Simulation summary

HSE03 gives alpha-Ti3AlC2 a unit cell volume of 150.3 Å³ and a number of atoms in the cell of 12.

DFT-r2SCAN gives RbBa2ReO6 (P21/c) a unit cell volume (Z = 4) of 666.0 Å³ and a volume per atom of 16.65 Å³.

DFT-r2SCAN predicts that Ca3Ni2Ge2 (Pbcm, No. 57) has a unit cell volume of 569.8 Å³ and a number of formula units Z of 4.

DFT-r2SCAN gives MoTaCN (P3m1, No. 156) a unit cell volume of 41.72 Å³, a number of formula units Z of 1 and a volume per atom of 10.43 Å³.

DFT-PBEsol gives Mg2Ge4TeS2Se3 (Cm, No. 8) a unit cell volume of 511.5 Å³, a number of formula units Z of 2 and a volume per atom of 21.31 Å³.

SevenNet-l3i5 (machine-learned potential) gives MgAl2HfO6 (Imm2, No. 44) a unit cell volume (20 atoms) of 194.6 Å³.

r2SCAN+rVV10 predicts that Ti3Pb (Pm-3n, No. 223) (remark: doubtful: the cells may be in different spin or electronic states, so their differences needn't come from the stated change) has a unit cell volume (8 atoms) of 149.1 Å³.

DFT-PBEsol gives MnTaMoIr (P4/nmm) a unit cell volume of 118.3 Å³, a number of formula units Z of 2 and a volume per atom of 14.79 Å³.